First-principles data

| Formula | Space group | Method | Remark | Result |
|---|---|---|---|---|
| BaSr₆Mg₂ | P4/mmm | r²SCAN | - | unit-cell volume (9 atoms) 462.8 Å³ |
| MoRu₅Si₄ | P4/mmm | BEEF-vdW | - | unit cell volume (Z = 1) 131.0 Å³ |
| InSb | P42/mnm | LDA | - | volume of the unit cell (8 atoms) 287.8 Å³ |
| Pd6Ge2Si | P-62m | PBEsol | - | unit cell volume 129.7 Å³; number of atoms in the cell 9; volume per atom 14.41 Å³ |
| Mg2ZrPbO6 | R3 | PBEsol | - | cell volume (hexagonal axes, Z = 3) 352.7 Å³; volume per atom 11.76 Å³ |
| YGa15As12P4 | R3m | r2SCANh | - | conventional cell volume (hexagonal axes, Z = 3) 2170 Å³ |
| Ru₃Pt₅ | P4/mmm | PET-OMat-S (machine-learned potential) | - | cell volume (Z = 1) 119.2 Å³; volume per atom 14.90 Å³ |
| ordered ZnS₀.₂₅Se₀.₇₅ | Pm | r²SCAN | - | unit cell volume 175.2 Å³; number of atoms in the cell 8 |
| Ag2CdSiSe4 | Pmn21 | PBEsol | - | volume of the conventional unit cell 398.9 Å³; number of formula units Z 2 |
| rocksalt niobium carbide | - | PBEsol | - | conventional cell volume (Z = 4) 88.11 Å³ |
| Mg₃SnO | Pm3̄m | HSE06 | - | unit cell volume (5 atoms) 81.77 Å³ |
| In₇NAs₆ | R3m | PET-OMat-S (machine-learned potential) | - | conventional cell volume (hexagonal axes) 1161 Å³; number of formula units Z 3; volume per atom 27.64 Å³ |
| RuTa₃O₈ | R3̄ | vdW-DF2 | - | unit cell volume (hexagonal axes, 36 atoms) 408.8 Å³ |
| GeBiSb₃Te₇ | P3m1 | rev-vdW-DF2 | - | unit cell volume 384.8 Å³; number of atoms in the cell 12; volume per atom 32.07 Å³ |
| Ta₂Al | I4₁/amd | EAM (force field) | - | conventional cell volume 419.8 Å³; number of formula units Z 8 |
| indium (In) | P6₃/m | PET-OMat-S (machine-learned potential) | - | cell volume V (12 atoms) 353.4 Å³ |
| Cd2GeS4 | I-42m | r2SCAN+rVV10 | - | cell volume (14 atoms) 346.8 Å³; volume per atom 24.77 Å³ |
| Pr₂MgSnO₆ | P4/mmm | PBEsol | - | conventional cell volume 123.7 Å³; number of atoms in the cell 10; volume per atom 12.37 Å³ |
| TiV₄Mo | F4̄3m | r²SCAN | - | cell volume 344.4 Å³; number of formula units Z 4 |
| CuCoO(AsO₄) | P1̄ | r2SCAN+U+rVV10 | - | unit cell volume (Z = 4) 335.0 Å³ |
| TiCr₃Ni₁₂ | P4/mmm | r²SCAN | - | volume of the unit cell 177.4 Å³; number of formula units Z 1 |
| zirconium monotelluride (ZrTe) | P4/nmm | PET-OMAD-S+D3(BJ) (machine-learned potential) | - | conventional cell volume (Z = 2) 93.04 Å³; volume per atom 23.26 Å³ |
| Hf₂Ni₁₂Si₇ | P3̄ | r²SCAN | - | volume of the conventional unit cell 254.5 Å³; number of atoms in the cell 21 |
| ScBiAs₂O₈ | Pnc2 | PBEsol | - | unit-cell volume 283.8 Å³; number of formula units Z 2 |
| In₂GaSe₃ | Cm | PBE+D3(BJ) | - | conventional cell volume (Z = 4) 660.4 Å³ |
| Fe₆SnGeC₂ | P4/mmm | PBEsol | - | conventional cell volume 104.6 Å³; number of formula units Z 1; volume per atom 10.46 Å³ |
| nickel(II) telluride (NiTe) | R3̄m | optB86b-vdW | - | volume of the conventional unit cell (hexagonal axes) 252.0 Å³; number of atoms in the cell 12; volume per atom 21.00 Å³ |
| NiBeAs | F-43m | r²SCAN | - | unit cell volume (Z = 4) 151.0 Å³ |
| rhombohedral silver bismuth selenide | - | MACE-MPA-0 (machine-learned potential) | - | volume of the conventional unit cell (hexagonal axes) 303.8 Å³; number of formula units Z 3 |
| Ba₃Fe₂S₆ | I4/mmm | PET-OMat-S (machine-learned potential) | not the ground state | unit cell volume 560.3 Å³; number of atoms in the cell 22 |
| FePdCu₂ | I4̄m2 | MACE-MPA-0 (machine-learned potential) | - | cell volume (Z = 2) 104.2 Å³; volume per atom 13.03 Å³ |
| LiNbO3-type ZnTiO3 | R3c | r2SCANh | - | unit cell volume (hexagonal axes) 305.1 Å³; number of atoms in the cell 30 |